1. rhombohedral PtMgSr$_{3}$O$_{6}$ in R$\bar{3}$c, self-trapped electron: r2SCAN meta-GGA stabilisation energy of the self-trapped state 1.21 eV, E$_{c}$ − E$_{t}$ 2.52 eV, lattice deformation energy 1.31 eV
2. hexagonal AlCo$_{3}$Hf$_{2}$(10$\bar{1}$0) surface in P6$_{3}$/mmc, 4.3-Å-thick slab: HSE06 hybrid DFT (remark: doubtful: the cells may be in different spin or electronic states, so their differences needn't come from the stated change) work function Φ 3.65 eV
3. tetragonal RuSmGe in P4/nmm: r2SCAN meta-GGA Ru–Ge nearest-neighbor distance 2.52 Å, Sm–Ru nearest-neighbor distance 2.99 Å
4. hexagonal boron nitride in P6$_{3}$/mmc, electrons: r²SCAN + spin-orbit coupling maximum power factor per unit relaxation time (PF/τ) at 300 K 18 ×10¹⁰ W/(m K² s), maximum power factor per unit relaxation time (PF/τ) at 600 K 50 ×10¹⁰ W/(m K² s), maximum power factor per unit relaxation time (PF/τ) at 900 K 91 ×10¹⁰ W/(m K² s)
5. monoclinic MgCaSrS$_{3}$ in C2/c, using the SrCaMgSe$_{3}$ cell parameters: evGW@r²SCAN theoretical E$_{g}$ 4.42 eV
6. Co2Si in P-62m: HSE06 hybrid DFT lowest q = 0 optical phonon frequency ν$_{opt}$ (minus sign if imaginary) 97.00 cm⁻¹
7. tetragonal Al$_{3}$Be$_{2}$Rh$_{6}$Ni$_{2}$Co$_{3}$ in P4/mmm, double counting: fixed, kelvin: 600: PBEsol+DMFT at 600 K with a fixed double counting magnetic-ion contribution to the states at the poorer edge of the DMFT gap (0 if there is no gap or a wide band sets it) 0.00 %
8. orthorhombic Cd$_{2}$GeAs$_{4}$ in Pnma, holes: HSE06 + spin-orbit coupling 900 K Seebeck coefficient when doped to 1e+18 carriers per cubic centimeter 141 uV/K, 900 K Seebeck coefficient when doped to 1e+19 carriers per cubic centimeter 373 uV/K, 900 K Seebeck coefficient when doped to 1e+20 carriers per cubic centimeter 209 uV/K, 900 K Seebeck coefficient when doped to 1e+21 carriers per cubic centimeter 91 uV/K
9. tetragonal PdIr$_{3}$Sr$_{2}$Si$_{4}$ in P$\bar{4}$m2: r2SCAN meta-GGA Im ε$_{inter}$ at ħω = 3 eV 7.3, Im ε$_{inter}$ at ħω = 5 eV 4.9
10. monoclinic Mg$_{3}$SrSi$_{2}$ in C2/m, holes: HSE06 + spin-orbit coupling 600 K Seebeck coefficient when doped to 1e+18 carriers per cubic centimeter 25 uV/K, 600 K Seebeck coefficient when doped to 1e+19 carriers per cubic centimeter 25 uV/K, 600 K Seebeck coefficient when doped to 1e+20 carriers per cubic centimeter 24 uV/K, 600 K Seebeck coefficient when doped to 1e+21 carriers per cubic centimeter 13 uV/K
11. monoclinic Sn$_{6}$As$_{2}$TeSe$_{3}$ in C2/m: r²SCAN+rVV10 density of states at the Fermi level with spin-orbit coupling 0.41 per eV per atom
12. AgCe3GeS7 in P63: r2SCAN meta-GGA d ln μ/d ln V of the magnetic moment μ 0.11, K 64.6 GPa
13. rhombohedral InAu$_{4}$Mg$_{2}$Ca in R$\bar{3}$m: r2SCAN meta-GGA CIE L* 87, CIELAB red-green coordinate a* -1, CIE 1976 b* coordinate -3, CIELAB chroma C* 3
14. La$_{0.75}$Y$_{0.25}$VO$_{4}$ in I4$_{1}$/amd, random alloy: r2SCAN meta-GGA mean nearest-neighbor La–O bond distance 2.50 Å, mean nearest-neighbor Y–O bond distance 2.40 Å
15. SmAgPb in P63mc: rMS-RPBEl theoretical E$_{g}$ 0.00 eV
16. tetragonal AlNdSrO$_{4}$ in I4mm: DD-RSH-CAM (remark: 4f levels left out) theoretical E$_{g}$ 6.02 eV